* AgCo in Pm-3m: EAM (force field) unit cell volume 28.40 Å³, number of atoms in the cell 2
* InN (indium nitride): DFT-PBE conventional cell volume (Z = 2) 64.34 Å³
* GaInO<sub>3</sub> in Cmc2<sub>1</sub>: PBEsol+D3(BJ) (remark: doubtful: it relaxed to a cell whose proportions differ from the given one's by over 8%) volume of the conventional unit cell 237.4 Å³, number of atoms in the cell 20
* tetragonal lead titanate in P4mm: SevenNet-0 (machine-learned potential) volume of the conventional unit cell (Z = 1) 71.31 Å³
* Hf4AlGa in I422: SevenNet-l3i5 (machine-learned potential) cell volume (12 atoms) 240.6 Å³, volume per atom 20.05 Å³
* Fe5V3O12 in R3: r2SCAN+U unit cell volume (hexagonal axes) 610.2 Å³, number of formula units Z 3
* KH<sub>2</sub>PO<sub>3</sub>Se in Cm: DFT-PBEsol cell volume V (Z = 2) 235.9 Å³, volume per atom 14.74 Å³
* SnCoLa<sub>2</sub>Ca in P4/mmm: DFT-r2SCAN volume of the conventional unit cell (5 atoms) 143.7 Å³